Simulation summary

Q: What does r²SCAN give for As2Ni2Sm (P4/nmm)?
A: The DOS at the Fermi level is 0.33 per eV per atom.

Task: estimate the r²SCAN result for LaIr2GaP (P4/nmm).
Answer: DOS at the Fermi level 0.57 per eV per atom